{"formula": "TeOCl4", "sg": "#87", "xc": "vdW-DF3-opt1", "bulk modulus [GPa]": 26}
{"formula": "Ti3SnN", "sg": "Pm-3m", "xc": "r²SCAN", "bulk modulus [GPa]": 151}